Calculated properties

At the DFT-r2SCAN level, a dilute solid solution of tantalum in rock salt HfN (space group Fm-3m) shows an E_sol(Ta) of 0.56 eV, an enthalpy of solution of Ta at saturation of 0.81 eV and a lattice volume change per dissolved tantalum atom of -2.0 Å^3.